formula, space group, functional, result
Mg-Ir-Cu-Sn compound MgIrCuSn, F-43m, r²SCAN, interband ε2 (0.5 eV) 41; interband ε2 (0.75 eV) 32; interband ε2 (1 eV) 11; interband ε2 (1.25 eV) 6.8; interband ε2 (1.5 eV) 4.4; interband ε2 (2 eV) 7.0
cerium iron silicide CeFeSi, P4/nmm, r²SCAN, net moment 0.00 μB per atom
Hf-Nb-Pd compound Hf2Nb2Pd, I4/mmm, r²SCAN, field gradient Vzz (Hf) 4.78 ×10²¹ V/m²; field gradient's asymmetry (Hf) 0.00; quadrupole coupling size (Hf) 389 MHz; highest NQR line (Hf) 83.4 MHz; field gradient Vzz (Nb) 6.35 ×10²¹ V/m²; field gradient's asymmetry (Nb) 0.00
LiH2F3, Pnma, HSE06, computed band gap 10.64 eV